DFT results

[PET-MAD-S 1.6 (machine-learned potential)] MoP2 (space group #36): cell volume V (12 atoms) = 177.8 Å³
[WC] Na2ZnCl4 (space group Cmmm): cell volume V (Z = 2) = 336.4 Å³